With PET-OMat-S (machine-learned potential), we obtain for Hf₃SiO₈ (space group P2/m) a unit cell volume (12 atoms) of 138.3 Å³.
Calculations on Mg₂AgAuO₄ (space group Cmmm) with MACE-MPA-0 (machine-learned potential) yield a unit cell volume (Z = 2) of 196.2 Å³ and a volume per atom of 12.26 Å³.
Calculations on Pt2Ge (space group Pnma) with r²SCAN yield a unit cell volume (12 atoms) of 188.3 Å³.
With MEAM (force field), we obtain for SiC (space group Imm2) (remark: doubtful: it relaxed to a cell whose proportions differ from the given one's by over 8%) a unit cell volume (Z = 10) of 211.5 Å³.